First-principles data

Crystal, Space group, Theory, Result
AsPO4, P21/m, r²SCAN+rVV10, exfoliation energy normalised by in-plane area 25.0 meV/Å²; exfoliation energy per atom 62 meV atom⁻¹; monolayer IP 7.46 eV; electron affinity E_EA of the free-standing monolayer 2.01 eV
TiMo2Te6, C2/m, r²SCAN+rVV10, exfoliation energy normalised by in-plane area 21.0 meV/Å²; exfoliation energy per atom 80 meV atom⁻¹; single-layer electronic density of states at the Fermi energy 0.36 per eV per atom; monolayer work function 4.87 eV; monolayer thickness t (top to bottom atomic plane) 3.97 angstrom
TiS2, R-3m, r²SCAN+rVV10, exfoliation energy normalised by in-plane area 18.2 meV/Å²; exfoliation energy per atom 61 meV atom⁻¹; exfoliation energy for a more favorable stacking order 21.3 meV/Å²; monolayer IP 6.08 eV
Sr2RhZn, R3m, r²SCAN+rVV10, exfoliation energy normalised by in-plane area 40.0 meV/Å²; exfoliation energy per atom 161 meV atom⁻¹; single-layer electronic density of states at the Fermi energy 0.42 per eV per atom; monolayer work function 2.76 eV; single-layer total magnetization 0.44 μB per formula unit
Ca2LaCu2Ge2, R-3m, r²SCAN+rVV10, exfoliation energy normalised by in-plane area 51.8 meV/Å²; exfoliation energy per atom 114 meV atom⁻¹; single-layer electronic density of states at the Fermi energy 0.55 per eV per atom; monolayer work function 2.96 eV; single-layer total magnetization 1.05 μB per formula unit